Simulation summary

We ran r2SCAN on the (112) surface of Li2CaO in P4/nmm (remark: perhaps lowered by a distortion) and found that its surface energy is 0.57 J/m². When the (0 1 0) face of orthorhombic Li₂MgCl₄ in Cmmm, No. 65 is calculated with r²SCAN+rVV10, the surface energy is 0.32 J/m².